BaAgAl3 (I4mm) by PBEsol -> ρ(300 K) 22 micro-ohm cm
tetragonal TaIrAuNi intermetallic (I-4m2, No. 119) by r2SCAN -> density of states N(E) averaged over approximately EF ± 0.2 eV 0.423 states/eV per atom, avg. Fermi velocity vF 4.754 10⁵ m/s
cubic ScCo4In intermetallic (F-43m, No. 216) by r2SCAN -> abs. cross section per particle volume (small sphere in water, 400–700 nm) 15 μm²/μm³, abs. cross section per particle volume (small sphere in water, 700–1350 nm) 5.4 μm²/μm³
trigonal Cs2SnAs2O6 (P-3m1, No. 164) by r2SCAN -> phonon cutoff frequency 746 1/cm, first moment of the normalized phonon density of states 302 1/cm, Debye characteristic temperature from the first moment of the phonon spectrum 580 K, largest gap in the phonon spectrum 76 1/cm, zero-point vibrational energy 56.2 meV/atom, mass-specific isochoric heat capacity at 298 K 0.351 J g⁻¹ K⁻¹
monoclinic Zr4ON3F5 (P2_1/c, No. 14) by r2SCAN -> distance to the convex hull 0.0 meV/atom, energy of cohesion 6.63 eV atom⁻¹, calculated density 5.78 g/cm³
monoclinic AgMgGaTe3 (silver magnesium gallium telluride) (Cm, No. 8) by r2SCAN+rVV10 -> phonon cutoff frequency 284 1/cm, highest zone-centre LO frequency 284 1/cm, first moment of the normalized phonon density of states 131 1/cm, Debye characteristic temperature from the first moment of the phonon spectrum 250 K, largest gap in the phonon spectrum 11 1/cm, zero-point vibrational energy 24.3 meV/atom
orthorhombic BaRh3BAs (Cmcm, No. 63) by r2SCAN -> ⟨q_Bader⟩(Ba) 1.21 e, ⟨q_Bader⟩(Rh) -0.38 e, ⟨q_Bader⟩(B) 0.12 e, ⟨q_Bader⟩(As) -0.20 e
trigonal In2S (indium sulfide) (P31m, No. 157), neutral missing In atom, In-rich growth conditions, 3c site at fractional coordinates (0.29, 0, 0) by r2SCAN+rVV10 -> defect formation energy without geometry optimisation 0.47 eV
Be2Zn3SSe4 (R3m) by PBEsol -> lowest ω_opt(Γ) (< 0 if imaginary) 42.43 1/cm, mean high-frequency relative permittivity 6.574, orientationally averaged refractive index in the long-wavelength limit 2.564, birefringence (ne − no) 0.016
tetragonal ordered MnAl0.25In0.75 (I4/mmm, No. 139) by MACE-MPA-0 (machine-learned potential) -> G_Hill 41.66 GPa, Hill Young's modulus EH 107.3 GPa, max. Γ phonon freq. (computed cell) 239.5 1/cm, enthalpy of mixing ΔH_mix from the P4/mmm end members MnAl and MnIn 54.27 meV/atom, ν_VRH 0.287, isotropic aggregate VP 4.350 km/s
tetragonal Nd2BiO2 (neodymium bismuth oxide) (I4/mmm, No. 139) by r2SCAN -> DOS at EF 0.14 per eV per atom
rhombohedral ordered ZnTe0.5Se0.5 (R3m, No. 160), Te-on-Zn antisite, 3a site (0, 0, 0), most favorable growth conditions for the defect by r2SCAN+rVV10 with HSE06 band edges -> defect formation energy at the valence band maximum (q = +2) 1.59 eV, defect formation energy at the valence band maximum (q = +1) 1.81 eV, defect formation energy at the valence band maximum (q = 0) 2.42 eV, defect formation energy at the valence band maximum (q = -1) 3.41 eV, defect formation energy at the valence band maximum (q = -2) 4.55 eV
orthorhombic Sr2RhAg intermetallic (Amm2, No. 38) by r2SCAN -> Sr-4d N(EF) per eV per Sr atom 0.20, Rh-4d N(EF) per eV per Rh atom 0.32, Ag-4d N(EF) per eV per Ag atom 0.028
orthorhombic Cu2Ni intermetallic (Cmcm, No. 63) by r2SCAN -> electron-phonon mass enhancement parameter λ 0.068, electron mean free path at room temperature 41.28 nm
Re(0001)/MoN(0001) interface by r2SCAN+rVV10 -> ideal work of separation 4.08 J/m^2, work of adhesion Wad (at most 2γ_metal) 4.08 J/m^2, wetting angle 74 degrees, metal–substrate distance 1.06 Å
tetragonal IrTaO4 (iridium tantalum oxide) (I4_1md, No. 109), conduction-band electrons by r2SCAN with spin–orbit coupling (remark: The undoped crystal's own electrons and holes change the coefficient by 10 μV/K or more up to 10¹⁸ per cm³ at 900 K, and the second set's often at heavier doping and lower temperature too. Those values hang on the gap, and on giving electrons and holes the same relaxation time. r2SCAN usually makes a gap too narrow. HSE06 gives these bands a gap of 2.34 eV) -> maximum PF/τ at room temperature with a Seebeck coefficient of at least 100 μV/K in magnitude 10 ×10¹⁰ W/(m K² s)